- Sr2CaBi2 [P-3m1]: r²SCAN+rVV10 vibrational free energy (50 K) 15 meV/atom, vibrational free energy (100 K) 7 meV/atom, vibrational free energy (200 K) -25 meV/atom, vibrational free energy (298 K) -69 meV/atom, vibrational free energy (600 K) -249 meV/atom, vibrational free energy (1000 K) -548 meV/atom
- LaFeAsO [P4/nmm]: r²SCAN vibrational free energy (50 K) 39 meV/atom, vibrational free energy (100 K) 36 meV/atom, vibrational free energy (200 K) 20 meV/atom, vibrational free energy (298 K) -7 meV/atom, vibrational free energy (600 K) -128 meV/atom, vibrational free energy (1000 K) -348 meV/atom
- low-temperature GeS₂ [Fdd2]: r²SCAN+rVV10 vibrational free energy (50 K) 43 meV/atom, vibrational free energy (100 K) 39 meV/atom, vibrational free energy (200 K) 23 meV/atom, vibrational free energy (298 K) -3 meV/atom, vibrational free energy (600 K) -123 meV/atom, vibrational free energy (1000 K) -340 meV/atom
- La2ZrO5 [Pnma]: r²SCAN vibrational free energy (50 K) 54 meV/atom, vibrational free energy (100 K) 52 meV/atom, vibrational free energy (200 K) 40 meV/atom, vibrational free energy (298 K) 19 meV/atom, vibrational free energy (600 K) -82 meV/atom, vibrational free energy (1000 K) -273 meV/atom
- CuAl₅S₈ thiospinel: r²SCAN vibrational free energy (50 K) 51 meV/atom, vibrational free energy (100 K) 49 meV/atom, vibrational free energy (200 K) 39 meV/atom, vibrational free energy (298 K) 20 meV/atom, vibrational free energy (600 K) -77 meV/atom, vibrational free energy (1000 K) -264 meV/atom
- SrSn₄(PO₄)₆ [R3̄]: r²SCAN vibrational free energy (50 K) 92 meV/atom, vibrational free energy (100 K) 91 meV/atom, vibrational free energy (200 K) 82 meV/atom, vibrational free energy (298 K) 68 meV/atom, vibrational free energy (600 K) -7 meV/atom, vibrational free energy (1000 K) -157 meV/atom
- Ho₂SiO₄S [Pbcm]: r²SCAN vibrational free energy (50 K) 71 meV/atom, vibrational free energy (100 K) 69 meV/atom, vibrational free energy (200 K) 59 meV/atom, vibrational free energy (298 K) 41 meV/atom, vibrational free energy (600 K) -48 meV/atom, vibrational free energy (1000 K) -220 meV/atom
- In₆Se₃S₂ [R3̄m]: r²SCAN+rVV10 vibrational free energy (50 K) 19 meV/atom, vibrational free energy (100 K) 11 meV/atom, vibrational free energy (200 K) -18 meV/atom, vibrational free energy (298 K) -59 meV/atom, vibrational free energy (600 K) -228 meV/atom, vibrational free energy (1000 K) -513 meV/atom
- monoclinic CaSi₂O₅: r²SCAN vibrational free energy (50 K) 94 meV/atom, vibrational free energy (100 K) 93 meV/atom, vibrational free energy (200 K) 89 meV/atom, vibrational free energy (298 K) 79 meV/atom, vibrational free energy (600 K) 18 meV/atom, vibrational free energy (1000 K) -115 meV/atom
- Gd₃ScO₆ [Cmc2₁]: r²SCAN vibrational free energy (50 K) 57 meV/atom, vibrational free energy (100 K) 55 meV/atom, vibrational free energy (200 K) 44 meV/atom, vibrational free energy (298 K) 25 meV/atom, vibrational free energy (600 K) -72 meV/atom, vibrational free energy (1000 K) -256 meV/atom
- MgIn2GeN4 [I-42m]: r²SCAN vibrational free energy (50 K) 72 meV/atom, vibrational free energy (100 K) 70 meV/atom, vibrational free energy (200 K) 62 meV/atom, vibrational free energy (298 K) 46 meV/atom, vibrational free energy (600 K) -36 meV/atom, vibrational free energy (1000 K) -199 meV/atom
- AuBrF6 [P21]: r²SCAN+rVV10 vibrational free energy (50 K) 49 meV/atom, vibrational free energy (100 K) 45 meV/atom, vibrational free energy (200 K) 27 meV/atom, vibrational free energy (298 K) 1 meV/atom, vibrational free energy (600 K) -118 meV/atom, vibrational free energy (1000 K) -333 meV/atom
- K₄La₃NpSe₈ [R3̄m]: r²SCAN+rVV10 vibrational free energy (50 K) 21 meV/atom, vibrational free energy (100 K) 15 meV/atom, vibrational free energy (200 K) -11 meV/atom, vibrational free energy (298 K) -48 meV/atom, vibrational free energy (600 K) -207 meV/atom, vibrational free energy (1000 K) -478 meV/atom
- Ag₃AuO₂ [R3̄m]: r²SCAN vibrational free energy (50 K) 38 meV/atom, vibrational free energy (100 K) 30 meV/atom, vibrational free energy (200 K) 2 meV/atom, vibrational free energy (298 K) -35 meV/atom, vibrational free energy (600 K) -189 meV/atom, vibrational free energy (1000 K) -450 meV/atom
- La2Fe2O3S2 [I4/mmm]: r²SCAN vibrational free energy (50 K) 43 meV/atom, vibrational free energy (100 K) 40 meV/atom, vibrational free energy (200 K) 26 meV/atom, vibrational free energy (298 K) 2 meV/atom, vibrational free energy (600 K) -113 meV/atom, vibrational free energy (1000 K) -324 meV/atom
- K₂TlBr₃ [Immm]: r²SCAN+rVV10 vibrational free energy (50 K) 13 meV/atom, vibrational free energy (100 K) 3 meV/atom, vibrational free energy (200 K) -33 meV/atom, vibrational free energy (298 K) -80 meV/atom, vibrational free energy (600 K) -271 meV/atom, vibrational free energy (1000 K) -584 meV/atom
- Sb2Te2Se [R3m]: r²SCAN+rVV10 vibrational free energy (50 K) 15 meV/atom, vibrational free energy (100 K) 7 meV/atom, vibrational free energy (200 K) -26 meV/atom, vibrational free energy (298 K) -70 meV/atom, vibrational free energy (600 K) -250 meV/atom, vibrational free energy (1000 K) -550 meV/atom
- Cd₃Al₂Si₃O₁₂ garnet: r²SCAN vibrational free energy (50 K) 84 meV/atom, vibrational free energy (100 K) 83 meV/atom, vibrational free energy (200 K) 76 meV/atom, vibrational free energy (298 K) 63 meV/atom, vibrational free energy (600 K) -9 meV/atom, vibrational free energy (1000 K) -157 meV/atom
- Tl₂SnCl₆ [Fm3̄m]: r²SCAN+rVV10 vibrational free energy (50 K) 22 meV/atom, vibrational free energy (100 K) 14 meV/atom, vibrational free energy (200 K) -16 meV/atom, vibrational free energy (298 K) -58 meV/atom, vibrational free energy (600 K) -228 meV/atom, vibrational free energy (1000 K) -513 meV/atom
- Rb₂MnTe₂ [Ibam]: r²SCAN+rVV10 vibrational free energy (50 K) 15 meV/atom, vibrational free energy (100 K) 6 meV/atom, vibrational free energy (200 K) -28 meV/atom, vibrational free energy (298 K) -73 meV/atom, vibrational free energy (600 K) -256 meV/atom, vibrational free energy (1000 K) -560 meV/atom
- Ba₂InSbO [P2₁/m]: r²SCAN+rVV10 vibrational free energy (50 K) 24 meV/atom, vibrational free energy (100 K) 17 meV/atom, vibrational free energy (200 K) -10 meV/atom, vibrational free energy (298 K) -48 meV/atom, vibrational free energy (600 K) -208 meV/atom, vibrational free energy (1000 K) -480 meV/atom
- CdAlBiTe [R3m]: r²SCAN+rVV10 vibrational free energy (50 K) 23 meV/atom, vibrational free energy (100 K) 16 meV/atom, vibrational free energy (200 K) -12 meV/atom, vibrational free energy (298 K) -51 meV/atom, vibrational free energy (600 K) -215 meV/atom, vibrational free energy (1000 K) -491 meV/atom
- FeSnF₆ [P1̄]: r²SCAN+U vibrational free energy (50 K) 51 meV/atom, vibrational free energy (100 K) 48 meV/atom, vibrational free energy (200 K) 35 meV/atom, vibrational free energy (298 K) 13 meV/atom, vibrational free energy (600 K) -94 meV/atom, vibrational free energy (1000 K) -293 meV/atom
- alpha-SrGe(PO₄)₂: r²SCAN vibrational free energy (50 K) 93 meV/atom, vibrational free energy (100 K) 92 meV/atom, vibrational free energy (200 K) 84 meV/atom, vibrational free energy (298 K) 71 meV/atom, vibrational free energy (600 K) -1 meV/atom, vibrational free energy (1000 K) -147 meV/atom
- ThAg₂P₂ [P3̄m1]: r²SCAN vibrational free energy (50 K) 28 meV/atom, vibrational free energy (100 K) 22 meV/atom, vibrational free energy (200 K) -1 meV/atom, vibrational free energy (298 K) -35 meV/atom, vibrational free energy (600 K) -182 meV/atom, vibrational free energy (1000 K) -437 meV/atom
- Ta2Ir2InSb [I-42d]: r²SCAN vibrational free energy (50 K) 28 meV/atom, vibrational free energy (100 K) 24 meV/atom, vibrational free energy (200 K) 4 meV/atom, vibrational free energy (298 K) -27 meV/atom, vibrational free energy (600 K) -165 meV/atom, vibrational free energy (1000 K) -409 meV/atom
- LiCuO [I4/mmm]: r²SCAN vibrational free energy (50 K) 64 meV/atom, vibrational free energy (100 K) 62 meV/atom, vibrational free energy (200 K) 52 meV/atom, vibrational free energy (298 K) 34 meV/atom, vibrational free energy (600 K) -56 meV/atom, vibrational free energy (1000 K) -231 meV/atom
- Sn₅Se₆ [C2/m]: r²SCAN+rVV10 vibrational free energy (50 K) 16 meV/atom, vibrational free energy (100 K) 8 meV/atom, vibrational free energy (200 K) -22 meV/atom, vibrational free energy (298 K) -65 meV/atom, vibrational free energy (600 K) -240 meV/atom, vibrational free energy (1000 K) -532 meV/atom
- Ba₆Ca₂RuIr₃O₁₈ [Cm]: r²SCAN vibrational free energy (50 K) 53 meV/atom, vibrational free energy (100 K) 50 meV/atom, vibrational free energy (200 K) 36 meV/atom, vibrational free energy (298 K) 13 meV/atom, vibrational free energy (600 K) -95 meV/atom, vibrational free energy (1000 K) -295 meV/atom
- HgGaSbTe [R3m]: r²SCAN+rVV10 vibrational free energy (50 K) 19 meV/atom, vibrational free energy (100 K) 10 meV/atom, vibrational free energy (200 K) -21 meV/atom, vibrational free energy (298 K) -64 meV/atom, vibrational free energy (600 K) -238 meV/atom, vibrational free energy (1000 K) -530 meV/atom
- Sr₂CaBN₃ [P4/mmm]: r²SCAN vibrational free energy (50 K) 66 meV/atom, vibrational free energy (100 K) 64 meV/atom, vibrational free energy (200 K) 51 meV/atom, vibrational free energy (298 K) 30 meV/atom, vibrational free energy (600 K) -72 meV/atom, vibrational free energy (1000 K) -262 meV/atom
- Mg(BF₄)₂ [C2/m]: r²SCAN+rVV10 vibrational free energy (50 K) 86 meV/atom, vibrational free energy (100 K) 84 meV/atom, vibrational free energy (200 K) 73 meV/atom, vibrational free energy (298 K) 57 meV/atom, vibrational free energy (600 K) -27 meV/atom, vibrational free energy (1000 K) -190 meV/atom